Computed values

| compound | space group | functional | result |
|---|---|---|---|
| monoclinic Ba6Bi2SbP | No. 14 | r2SCAN+rVV10 | EFG tensor eigenvalue V_zz for Bi -14.2 ×10²¹ V/m²; electric field gradient asymmetry η at the bismuth nucleus 0.50; Bi NQCC (absolute value) 145 MHz; highest-frequency Bi NQR line 23.6 MHz; EFG tensor eigenvalue V_zz for Sb 7.86 ×10²¹ V/m²; electric field gradient asymmetry η at the antimony nucleus 0.39 |
| Ca2TiReO6 | P21/m | r2SCAN+U | EFG tensor eigenvalue V_zz for Ti -0.79 ×10²¹ V/m²; electric field gradient asymmetry η at the titanium nucleus 0.42; Ti NQCC (absolute value) 4.70 MHz; highest-frequency Ti NQR line 0.988 MHz; EFG tensor eigenvalue V_zz for Re -3.78 ×10²¹ V/m²; electric field gradient asymmetry η at the rhenium nucleus 0.20 |
| triclinic CuAl2Se3S | No. 1 | DFT-r2SCAN | EFG tensor eigenvalue V_zz for Cu -7.59 ×10²¹ V/m²; electric field gradient asymmetry η at the copper nucleus 0.27; Cu NQCC (absolute value) 40.4 MHz; highest-frequency Cu NQR line 20.4 MHz; EFG tensor eigenvalue V_zz for S -6.56 ×10²¹ V/m²; electric field gradient asymmetry η at the sulfur nucleus 0.41 |
| rhombohedral Cs3Lu2Cl9 | No. 167 | r2SCAN+rVV10 | EFG tensor eigenvalue V_zz for Cs -1.75 ×10²¹ V/m²; electric field gradient asymmetry η at the cesium nucleus 0.49; Cs NQCC (absolute value) 0.145 MHz; highest-frequency Cs NQR line 0.030 MHz; EFG tensor eigenvalue V_zz for Lu 6.39 ×10²¹ V/m²; electric field gradient asymmetry η at the lutetium nucleus 0.00 |
| SrHgCdF6 | P-31c | DFT-r2SCAN | EFG tensor eigenvalue V_zz for Sr 1.43 ×10²¹ V/m²; electric field gradient asymmetry η at the strontium nucleus 0.00; Sr NQCC (absolute value) 10.5 MHz; highest-frequency Sr NQR line 1.75 MHz; EFG tensor eigenvalue V_zz for Cd 4.33 ×10²¹ V/m²; electric field gradient asymmetry η at the cadmium nucleus 0.00 |
| trigonal CsCaCrCl6 | No. 149 | r2SCAN+U+rVV10 | EFG tensor eigenvalue V_zz for Cl 11.4 ×10²¹ V/m²; electric field gradient asymmetry η at the chlorine nucleus 0.36; Cl NQCC (absolute value) 22.5 MHz; highest-frequency Cl NQR line 11.5 MHz |
| Lu2Ir2O7 pyrochlore | - | DFT-r2SCAN | EFG tensor eigenvalue V_zz for Lu -26.4 ×10²¹ V/m²; electric field gradient asymmetry η at the lutetium nucleus 0.00; Lu NQCC (absolute value) 2230 MHz; highest-frequency Lu NQR line 478 MHz |
| rhombohedral CsAuCl2 | No. 166 | r2SCAN+rVV10 | EFG tensor eigenvalue V_zz for Cs 8.78 ×10²¹ V/m²; electric field gradient asymmetry η at the cesium nucleus 0.00; Cs NQCC (absolute value) 0.728 MHz; highest-frequency Cs NQR line 0.156 MHz; EFG tensor eigenvalue V_zz for Cl 17.6 ×10²¹ V/m²; electric field gradient asymmetry η at the chlorine nucleus 0.00 |
| orthorhombic LiLa2MnSe5 | No. 36 | DFT-r2SCAN | EFG tensor eigenvalue V_zz for Li -0.037 ×10²¹ V/m²; electric field gradient asymmetry η at the lithium nucleus 0.82; Li NQCC (absolute value) 0.035 MHz; highest-frequency Li NQR line 0.020 MHz; EFG tensor eigenvalue V_zz for Mn 2.36 ×10²¹ V/m²; electric field gradient asymmetry η at the manganese nucleus 0.31 |
| Y4ZnSe2S | P2/m | DFT-r2SCAN | EFG tensor eigenvalue V_zz for Zn 5.23 ×10²¹ V/m²; electric field gradient asymmetry η at the zinc nucleus 0.19; Zn NQCC (absolute value) 15.4 MHz; highest-frequency Zn NQR line 4.60 MHz; EFG tensor eigenvalue V_zz for S -1.28 ×10²¹ V/m²; electric field gradient asymmetry η at the sulfur nucleus 0.95 |
| RbBa2PaS5 | Immm | r2SCAN+rVV10 | EFG tensor eigenvalue V_zz for Rb 2.99 ×10²¹ V/m²; electric field gradient asymmetry η at the rubidium nucleus 0.45; Rb NQCC (absolute value) 9.67 MHz; highest-frequency Rb NQR line 4.99 MHz; EFG tensor eigenvalue V_zz for Ba -6.69 ×10²¹ V/m²; electric field gradient asymmetry η at the barium nucleus 0.51 |
| MgSb | Pbca | r2SCAN+rVV10 | EFG tensor eigenvalue V_zz for Mg -1.18 ×10²¹ V/m²; electric field gradient asymmetry η at the magnesium nucleus 0.89; Mg NQCC (absolute value) 5.69 MHz; highest-frequency Mg NQR line 1.53 MHz; EFG tensor eigenvalue V_zz for Sb 35.2 ×10²¹ V/m²; electric field gradient asymmetry η at the antimony nucleus 0.11 |
| tetragonal K2Mg5Sn3 | No. 139 | DFT-r2SCAN | EFG tensor eigenvalue V_zz for K 0.19 ×10²¹ V/m²; electric field gradient asymmetry η at the potassium nucleus 0.00; K NQCC (absolute value) 0.282 MHz; highest-frequency K NQR line 0.141 MHz |
| orthorhombic EuCrGeO5 | No. 55 | r2SCAN+U | EFG tensor eigenvalue V_zz for Cr 1.58 ×10²¹ V/m²; electric field gradient asymmetry η at the chromium nucleus 0.25; Cr NQCC (absolute value) 5.74 MHz; highest-frequency Cr NQR line 2.90 MHz; EFG tensor eigenvalue V_zz for Ge 4.05 ×10²¹ V/m²; electric field gradient asymmetry η at the germanium nucleus 0.09 |
| trigonal nickel hexafluorosilicate (NiSiF6) | No. 163 | r2SCAN+U | EFG tensor eigenvalue V_zz for F 15.0 ×10²¹ V/m²; electric field gradient asymmetry η at the fluorine nucleus 0.23 |
| tetragonal Li2EuSiO4 | No. 121 | DFT-r2SCAN | EFG tensor eigenvalue V_zz for Li 0.28 ×10²¹ V/m²; electric field gradient asymmetry η at the lithium nucleus 0.00; Li NQCC (absolute value) 0.269 MHz; highest-frequency Li NQR line 0.134 MHz; EFG tensor eigenvalue V_zz for Eu -0.43 ×10²¹ V/m²; electric field gradient asymmetry η at the europium nucleus 0.00 |
| orthorhombic LaPd2Sn | No. 62 | DFT-r2SCAN | EFG tensor eigenvalue V_zz for La 3.37 ×10²¹ V/m²; electric field gradient asymmetry η at the lanthanum nucleus 0.17; La NQCC (absolute value) 16.8 MHz; highest-frequency La NQR line 3.59 MHz; EFG tensor eigenvalue V_zz for Pd 9.06 ×10²¹ V/m²; electric field gradient asymmetry η at the palladium nucleus 0.91 |
| tetragonal Mn2Pd9Au | No. 123 | DFT-r2SCAN | EFG tensor eigenvalue V_zz for Mn -0.30 ×10²¹ V/m²; electric field gradient asymmetry η at the manganese nucleus 0.00; Mn NQCC (absolute value) 2.36 MHz; highest-frequency Mn NQR line 0.708 MHz |
| monoclinic Na3HBrCl | No. 11 | r2SCAN+rVV10 | EFG tensor eigenvalue V_zz for H -0.146 ×10²¹ V/m²; electric field gradient asymmetry η at the hydrogen nucleus 0.85; H NQCC (absolute value) 0.010 MHz; highest-frequency H NQR line 0.010 MHz; EFG tensor eigenvalue V_zz for Br -1.40 ×10²¹ V/m²; electric field gradient asymmetry η at the bromine nucleus 0.99 |
| CsAgPaSe4 | P21/m | r2SCAN+rVV10 | EFG tensor eigenvalue V_zz for Cs 3.91 ×10²¹ V/m²; electric field gradient asymmetry η at the cesium nucleus 0.78; Cs NQCC (absolute value) 0.324 MHz; highest-frequency Cs NQR line 0.065 MHz; EFG tensor eigenvalue V_zz for Ag -9.13 ×10²¹ V/m²; electric field gradient asymmetry η at the silver nucleus 0.46 |
| tetragonal Y3Cu2 | No. 127 | DFT-r2SCAN | EFG tensor eigenvalue V_zz for Cu 6.08 ×10²¹ V/m²; electric field gradient asymmetry η at the copper nucleus 0.74; Cu NQCC (absolute value) 32.3 MHz; highest-frequency Cu NQR line 17.6 MHz |
| MnCo5Zn6 | Immm | DFT-r2SCAN | EFG tensor eigenvalue V_zz for Mn 4.63 ×10²¹ V/m²; electric field gradient asymmetry η at the manganese nucleus 0.00; Mn NQCC (absolute value) 37.0 MHz; highest-frequency Mn NQR line 11.1 MHz |
| rhombohedral VCo4Ge2 | No. 166 | DFT-r2SCAN | EFG tensor eigenvalue V_zz for V -0.61 ×10²¹ V/m²; electric field gradient asymmetry η at the vanadium nucleus 0.30; V NQCC (absolute value) 0.761 MHz; highest-frequency V NQR line 0.162 MHz; EFG tensor eigenvalue V_zz for Ge 0.82 ×10²¹ V/m²; electric field gradient asymmetry η at the germanium nucleus 0.01 |
| monoclinic TiNi6Zn3 | No. 11 | DFT-r2SCAN | EFG tensor eigenvalue V_zz for Ti 0.88 ×10²¹ V/m²; electric field gradient asymmetry η at the titanium nucleus 0.14; Ti NQCC (absolute value) 5.26 MHz; highest-frequency Ti NQR line 1.13 MHz |
| MoTe2 | Cmce | r2SCAN+rVV10 | EFG tensor eigenvalue V_zz for Mo -7.09 ×10²¹ V/m²; electric field gradient asymmetry η at the molybdenum nucleus 0.04; Mo NQCC (absolute value) 3.77 MHz; highest-frequency Mo NQR line 1.13 MHz |
| monoclinic RbSrMgBr5 | No. 15 | r2SCAN+rVV10 | EFG tensor eigenvalue V_zz for Rb 4.15 ×10²¹ V/m²; electric field gradient asymmetry η at the rubidium nucleus 0.33; Rb NQCC (absolute value) 13.4 MHz; highest-frequency Rb NQR line 6.82 MHz; EFG tensor eigenvalue V_zz for Sr -5.71 ×10²¹ V/m²; electric field gradient asymmetry η at the strontium nucleus 0.12 |
| orthorhombic BaCu2Al3 | No. 63 | DFT-r2SCAN | EFG tensor eigenvalue V_zz for Ba -10.5 ×10²¹ V/m²; electric field gradient asymmetry η at the barium nucleus 0.03; Ba NQCC (absolute value) 59.7 MHz; highest-frequency Ba NQR line 29.8 MHz; EFG tensor eigenvalue V_zz for Cu -1.76 ×10²¹ V/m²; electric field gradient asymmetry η at the copper nucleus 0.38 |
| tetragonal Li2PbCdO4 | No. 121 | DFT-r2SCAN | EFG tensor eigenvalue V_zz for Cd 8.44 ×10²¹ V/m²; electric field gradient asymmetry η at the cadmium nucleus 0.00; EFG tensor eigenvalue V_zz for O 10.9 ×10²¹ V/m²; electric field gradient asymmetry η at the oxygen nucleus 0.52; O NQCC (absolute value) 6.72 MHz; highest-frequency O NQR line 1.93 MHz |
| triclinic C18H54B2P2Si4 | No. 2 | r2SCAN+rVV10 | EFG tensor eigenvalue V_zz for B 0.99 ×10²¹ V/m²; electric field gradient asymmetry η at the boron nucleus 0.17; B NQCC (absolute value) 0.971 MHz; highest-frequency B NQR line 0.488 MHz; EFG tensor eigenvalue V_zz for P -8.15 ×10²¹ V/m²; electric field gradient asymmetry η at the phosphorus nucleus 0.05 |
| Ba8NSe3S3 | R-3m | r2SCAN+rVV10 | EFG tensor eigenvalue V_zz for N -0.06 ×10²¹ V/m²; electric field gradient asymmetry η at the nitrogen nucleus 0.00; N NQCC (absolute value) 0.032 MHz; highest-frequency N NQR line 0.024 MHz; EFG tensor eigenvalue V_zz for Se -0.94 ×10²¹ V/m²; electric field gradient asymmetry η at the selenium nucleus 0.57 |
| monoclinic Y4N2SeS2 | No. 12 | DFT-r2SCAN | EFG tensor eigenvalue V_zz for N -2.06 ×10²¹ V/m²; electric field gradient asymmetry η at the nitrogen nucleus 0.11; N NQCC (absolute value) 1.02 MHz; highest-frequency N NQR line 0.791 MHz; EFG tensor eigenvalue V_zz for Se 6.29 ×10²¹ V/m²; electric field gradient asymmetry η at the selenium nucleus 0.75 |
| VMoRh6 | P-6m2 | DFT-r2SCAN | EFG tensor eigenvalue V_zz for V -1.45 ×10²¹ V/m²; electric field gradient asymmetry η at the vanadium nucleus 0.00; V NQCC (absolute value) 1.82 MHz; highest-frequency V NQR line 0.391 MHz; EFG tensor eigenvalue V_zz for Mo -2.43 ×10²¹ V/m²; electric field gradient asymmetry η at the molybdenum nucleus 0.00 |